Computed values

Au1 Ba6 N1 Zn2 [P2₁/c] / r²SCAN / total DOS at the Fermi energy calculated with SOC 0.58 per eV per atom
O2 Sn1 V1 [C2/m] / r2SCAN+U / total DOS at the Fermi energy calculated with SOC 0.11 per eV per atom
ScTaFeRu [F-43m] / r²SCAN / total DOS at the Fermi energy calculated with SOC 0.24 per eV per atom / cohesive energy Ec including the spin-orbit interaction 5.88 eV atom⁻¹
TaW5 [C2/m] / r²SCAN / total DOS at the Fermi energy calculated with SOC 0.32 per eV per atom / cohesive energy Ec including the spin-orbit interaction 7.66 eV atom⁻¹
Ge1 Sb2 Zr5 [I4/mcm] / r²SCAN / total DOS at the Fermi energy calculated with SOC 0.59 per eV per atom
Hf1 Po1 [P6₃/mmc] / r²SCAN / total DOS at the Fermi energy calculated with SOC 0.26 per eV per atom
Ir19 Si12 Y5 [P-62m] / r²SCAN / total DOS at the Fermi energy calculated with SOC 0.26 per eV per atom / cohesive energy Ec including the spin-orbit interaction 6.50 eV atom⁻¹
In1 Na2 Pa1 Te4 [P2/m] / r2SCAN+rVV10 / total DOS at the Fermi energy calculated with SOC 0.43 per eV per atom
Ga4 Ge1 Pt3 Sr2 [P-4m2] / r²SCAN / total DOS at the Fermi energy calculated with SOC 0.43 per eV per atom
Au2 Ge1 In1 [Pmmn] / r²SCAN / total DOS at the Fermi energy calculated with SOC 0.29 per eV per atom
Ge3 Ir4 Si1 Y2 [P-4m2] / r²SCAN / total DOS at the Fermi energy calculated with SOC 0.49 per eV per atom
Po1 Ti1 [P6₃/mmc] / r²SCAN / total DOS at the Fermi energy calculated with SOC 0.49 per eV per atom
As1 Bi2 Sc4 Se1 [P2/m] / r²SCAN / total DOS at the Fermi energy calculated with SOC 0.39 per eV per atom
Ca3 Cu2 Sn4 [C2/m] / r²SCAN / total DOS at the Fermi energy calculated with SOC 0.35 per eV per atom
Bi1 Pd2 Sc5 [I4/mcm] / r²SCAN / total DOS at the Fermi energy calculated with SOC 0.64 per eV per atom
Pt1 Sr1 [Cmcm] / r²SCAN / total DOS at the Fermi energy calculated with SOC 0.14 per eV per atom